First-principles data

Cd$_3$HgSSe$_2$Te (Cm, monoclinic); PET-OMat-S (machine-learned potential); unit cell volume: 489.5 Å³; number of atoms in the cell: 16; volume per atom: 30.60 Å³